Formula  Symmetry  Functional  Result
MnCu8  No. 139  DFT (r2SCAN)  shear modulus 55 GPa; tensile modulus 147 GPa
Sr2PdCu  No. 11  r2SCAN+rVV10  shear modulus 20 GPa; tensile modulus 50 GPa
C12H18N4O6U  No. 2  r2SCAN+rVV10  shear modulus 6.6 GPa; tensile modulus 17.3 GPa; Poisson's ratio 0.31; volumetric mass density 2.37 g/cm3; modulus of hydrostatic compression 14.2 GPa; elastic anisotropy index Aᵁ 2.3
Sc3IrZn  No. 63  DFT (r2SCAN)  shear modulus 48.0 GPa; tensile modulus 123 GPa; Poisson's ratio 0.28; volumetric mass density 6.80 g/cm3; modulus of hydrostatic compression 92.8 GPa; elastic anisotropy index Aᵁ 0.35
Ca2Ir2Sn  No. 71  DFT (r2SCAN)  shear modulus 41.5 GPa; tensile modulus 109 GPa; Poisson's ratio 0.31; volumetric mass density 8.74 g/cm3; modulus of hydrostatic compression 89.2 GPa; elastic anisotropy index Aᵁ 1.0
Hf2FePt  P4/mmm  DFT (r2SCAN)  shear modulus 56.0 GPa; tensile modulus 151 GPa; Poisson's ratio 0.35; volumetric mass density 14.8 g/cm3; modulus of hydrostatic compression 170 GPa; elastic anisotropy index Aᵁ 0.02
Ti2BN  No. 63  DFT (r2SCAN)  shear modulus 164 GPa; tensile modulus 400 GPa; Poisson's ratio 0.22; volumetric mass density 4.96 g/cm3; modulus of hydrostatic compression 240 GPa; elastic anisotropy index Aᵁ 0.15
TiPt6Al  No. 123  DFT (r2SCAN)  shear modulus 103 GPa; tensile modulus 273 GPa; Poisson's ratio 0.32; volumetric mass density 17.4 g/cm3; modulus of hydrostatic compression 252 GPa; elastic anisotropy index Aᵁ 0.23